Q: What does r2SCAN meta-GGA give for monoclinic Mg-Ni-Bi compound Mg4NiBi [C2/c]?
A: The ΔHf is -0.15 eV/atom.

Q: What does GGA-PBEsol give for hexagonal Sr-Sn compound SrSn5 [P6/mmm]?
A: The calculated density is 6.829 g cm⁻³, the average nearest-neighbor distance is 3.117 Å, the lattice parameter a is 5.370 Å, the c lattice constant is 6.633 Å and the Sn-site bond distance averaged over the first neighbor shell is 3.382 Å.

Task: estimate the r2SCAN meta-GGA result for rhombohedral ZrTi6Ge4 (zirconium titanium germanide) [R-3m].
Answer: Fermi-level density of states 0.70 per eV per atom

Task: estimate the r2SCAN+rVV10 result for trigonal WTeSe [P-3m1] (at 300 kelvin).
Answer: upper cut-off frequency enclosing 50% of the integrated spectral thermal conductivity κ(ω) for 100 nm grains 73 cm-1 and upper cut-off frequency enclosing 90% of the integrated spectral thermal conductivity κ(ω) for 100 nm grains 111 cm-1

Task: estimate the r2SCAN+rVV10 result for monoclinic C12H4Cl8CrN2 [C2/c].
Answer: minimum C–H interatomic distance 1.08 Å, minimum C–N interatomic distance 1.35 Å, shortest C–C distance 1.38 Å, minimum Cr–N interatomic distance 1.63 Å, minimum C–Cl interatomic distance 1.71 Å and minimum Cr–Cl interatomic distance 2.15 Å

Q: What does r2SCAN meta-GGA give for tetragonal Li2BeGeS4 [I-4]?
A: The occupation n_4s per Ge atom is 1.2, the normalized first moment of the occupied Ge 4s projected density of states about the VBM is -9.40 eV, the occupation n_4p per Ge atom is 2.2, the occupation n_3p per S atom is 4.8 and the normalized first moment of the occupied S 3p projected density of states about the VBM is -1.91 eV.

Task: estimate the r2SCAN meta-GGA result for orthorhombic TlY2PuO8 (thallium yttrium plutonium oxide) [Cmmm].
Answer: occupation n_6s per Tl atom 0.8, normalized first moment of the occupied Tl 6s projected density of states about the VBM -5.02 eV, occupation n_6p per Tl atom 0.6, normalized first moment of the occupied Tl 6p projected density of states about the VBM -2.85 eV, occupation n_4d per Y atom 1.1 and normalized first moment of the occupied Y 4d projected density of states about the VBM -2.53 eV

Task: estimate the r2SCAN meta-GGA result for Ag2BiAsS4 [Imma].
Answer: E_hull 91 meV per atom, cohesive energy per atom 3.00 eV/atom, calculated density 6.29 g cm⁻³ and spin-orbit-corrected formation energy per atom -0.120 eV/atom

Task: estimate the r2SCAN+rVV10 with HSE06 band edges result for F-43m GaAs (100) with a P4/mmm MnPt (001) overlayer (remark: this method failed a lab check: a barrier's change between two metals on one substrate).
Answer: φBn 1.05 eV and φBp 0.260 eV

Q: What does HSE06 + spin-orbit coupling give for p-type carriers in monoclinic Ag2HgGeTe2Se2 [C2]?
A: The highest power factor normalised by the relaxation time at 300 K with a Seebeck coefficient of magnitude no less than 100 microvolts per K is 4.6 ×10¹⁰ W/(m K² s) and the highest power factor normalised by the relaxation time at 600 K with a Seebeck coefficient of magnitude no less than 100 microvolts per K is 28 ×10¹⁰ W/(m K² s).

Task: estimate the r2SCAN+U result for tetragonal Tl2NpI2Cl4 [I4/mmm].
Answer: EFG tensor eigenvalue Vzz for Cl 2.46 ×10²¹ V/m², asymmetry parameter of the electric field gradient at Cl 0.81, Cl quadrupolar coupling constant CQ (absolute value) 4.87 MHz and highest-frequency Cl NQR line 2.69 MHz

Task: estimate the PET-MAD-S 1.6 (machine-learned potential) result for tetragonal YLuSb (yttrium lutetium antimonide) [P4/nmm] (lattice parameters set to YScSb values).
Answer: bulk modulus 75 GPa

Q: What does r2SCAN+U give for MnV4O12 [C2]?
A: The shear modulus μ is 28.1 GPa, the Young modulus is 72.4 GPa, the Poisson's ratio ν is 0.29, the calculated density is 3.25 g cm⁻³, the K is 55.2 GPa and the universal elastic anisotropy index is 0.75.

Q: What does r2SCAN meta-GGA give for trigonal Cd5HgSe4Te2 [P3m1]?
A: The lowest optical phonon frequency at Γ (imaginary shown as negative) is 17.84 cm-1, the isotropic average of the lattice thermal conductivity tensor at 300 K is 1.823 W/m-K, the basal-plane (⊥ c) lattice thermal conductivity at T = 300 K is 2.012 W/m-K and the isotropic average of the lattice thermal conductivity tensor at 300 K in the absence of isotopic disorder is 1.839 W/m-K.

Task: estimate the optB88-vdW result for monoclinic WAlS4 (tungsten aluminum sulfide) [C2/m].
Answer: cell volume per atom 18.7 Å³ per atom

Q: What does r2SCAN+rVV10 give for Co(0001) on LaOCl(001) (matlockite structure) (remark: this method failed a lab check: a work of adhesion's change between two substrates)?
A: The ideal work of separation is 0.57 J/m^2, the Wad (capped at 2γ_metal) is 0.57 J/m^2 and the equilibrium contact angle is 141 deg.

Q: What does r2SCAN meta-GGA give for orthorhombic Ga2S3 (gallium sulfide) [Imm2] (+1% biaxial strain parallel to (001))?
A: The longest center-to-vertex distance in the S coordination polyhedron is 2.329 Å and the lattice strain perpendicular to the (001) planes is -0.836 %.

Q: What does r2SCAN+rVV10 give for P4/nmm BaHfN2 (001) grown on I41/amd ScPO4 (110)?
A: The ideal work of separation is 0.43 J/m^2, the minimum atom–atom distance between film and substrate is 2.87 Å and the potential step due to the interface dipole is -1.75 eV.

Task: estimate the r2SCAN meta-GGA result for Hg2ZnO3 [Cmc21].
Answer: density of states at the Fermi energy including spin-orbit interaction 0.018 per eV per atom

Q: What does r2SCAN+rVV10 with HSE06 band edges give for O_{Te} in CdTe (cadmium telluride) (under the most favorable growth conditions for the defect)?
A: The defect formation enthalpy with the Fermi energy at midgap is 1.20 eV.

Q: What does r2SCAN meta-GGA give for orthorhombic Cs2BrClF8 [Immm]?
A: The r2SCAN Eg w/o SOC is 3.83 eV.

Task: estimate the HSE06 hybrid DFT result for orthorhombic Fr2CuCrS4 (francium copper chromium sulfide) [Fddd].
Answer: calculated minimum vertical gap between the valence and conduction bands 1.17 eV

Q: What does r2SCAN meta-GGA give for hexagonal Sc3Ru3AsP2 [P-62m]?
A: The Fermi-level density of states is 0.33 per eV per atom.

Q: What does r2SCAN with HSE06 band edges give for Be vacancy in MgBeSe2 [I-42d] (in the growth that favours it most)?
A: The energy of formation for net charge +3 with the electron chemical potential at the VBM is 1.55 eV, the energy of formation for net charge -1 with the electron chemical potential at the VBM is 2.94 eV and the energy of formation for net charge -2 with the electron chemical potential at the VBM is 4.82 eV.